1. ordered Ge0.5Sn0.5Te0.25S0.25Se0.5 (Cm): SevenNet-0 (machine-learned potential) (remark: doubtful: it relaxed to a cell whose proportions differ from the given one's by over 8%) cell volume (16 atoms) 444.7 Å³